DFT results

We ran r2SCAN, harmonic on CrB-type TaB and found that its r2SCAN-calculated lowest optical vibrational frequency at Γ (minus sign for imaginary modes) is 165 1/cm, its highest optical phonon frequency at the Gamma point calculated with r2SCAN without LO/TO splitting is 599 1/cm, its DFT (r2SCAN) frequency of the lowest-lying period-doubling lattice mode (imaginary taken as negative) is 131 1/cm, its frequency of the leading phonon instability in r²SCAN (negative, 0 if no mode is unstable) is 0 1/cm, its highest r2SCAN phonon frequency is 683 1/cm and its average phonon frequency ⟨ω⟩ calculated with r2SCAN is 377 1/cm.

When Tl6WO12 [R-3] is calculated with r2SCAN, harmonic, the r2SCAN-calculated lowest optical vibrational frequency at Γ (minus sign for imaginary modes) is -22 1/cm, the highest optical phonon frequency at the Gamma point calculated with r2SCAN without LO/TO splitting is 797 1/cm, the DFT (r2SCAN) frequency of the lowest-lying period-doubling lattice mode (imaginary taken as negative) is -47 1/cm, the frequency of the leading phonon instability in r²SCAN (negative, 0 if no mode is unstable) is -47 1/cm and the highest r2SCAN phonon frequency is 798 1/cm.

When VCsO3 [Pbcm, no. 57] is calculated with r2SCAN, harmonic, the r2SCAN-calculated lowest optical vibrational frequency at Γ (minus sign for imaginary modes) is 35 1/cm, the highest optical phonon frequency at the Gamma point calculated with r2SCAN without LO/TO splitting is 986 1/cm, the DFT (r2SCAN) frequency of the lowest-lying period-doubling lattice mode (imaginary taken as negative) is 22 1/cm, the frequency of the leading phonon instability in r²SCAN (negative, 0 if no mode is unstable) is 0 1/cm, the average phonon frequency ⟨ω⟩ calculated with r2SCAN is 338 1/cm and the upper edge divided by lower edge of the lowest-frequency gap in the r2SCAN phonon spectrum (set to 1 without a gap) is 1.24.

We ran r2SCAN, harmonic on Mo2W5Ta5 [P4/mmm, no. 123] and found that its r2SCAN-calculated lowest optical vibrational frequency at Γ (minus sign for imaginary modes) is 37 1/cm, its highest optical phonon frequency at the Gamma point calculated with r2SCAN without LO/TO splitting is 244 1/cm, its DFT (r2SCAN) frequency of the lowest-lying period-doubling lattice mode (imaginary taken as negative) is 18 1/cm, its frequency of the leading phonon instability in r²SCAN (negative, 0 if no mode is unstable) is 0 1/cm, its highest r2SCAN phonon frequency is 256 1/cm and its average phonon frequency ⟨ω⟩ calculated with r2SCAN is 164 1/cm.

We ran r2SCAN+rVV10, harmonic on Ga2Se5 [P21212, no. 18] and found that its r2SCAN-calculated lowest optical vibrational frequency at Γ (minus sign for imaginary modes) is 33 1/cm, its highest optical phonon frequency at the Gamma point calculated with r2SCAN without LO/TO splitting is 291 1/cm, its DFT (r2SCAN) frequency of the lowest-lying period-doubling lattice mode (imaginary taken as negative) is 18 1/cm, its frequency of the leading phonon instability in r²SCAN (negative, 0 if no mode is unstable) is 0 1/cm, its highest r2SCAN phonon frequency is 291 1/cm and its average phonon frequency ⟨ω⟩ calculated with r2SCAN is 152 1/cm.

When In2CuSm [I4/mmm, no. 139] is calculated with r2SCAN, harmonic, the r2SCAN-calculated lowest optical vibrational frequency at Γ (minus sign for imaginary modes) is 55 1/cm, the highest optical phonon frequency at the Gamma point calculated with r2SCAN without LO/TO splitting is 163 1/cm, the DFT (r2SCAN) frequency of the lowest-lying period-doubling lattice mode (imaginary taken as negative) is -8 1/cm, the frequency of the leading phonon instability in r²SCAN (negative, 0 if no mode is unstable) is -8 1/cm and the highest r2SCAN phonon frequency is 165 1/cm.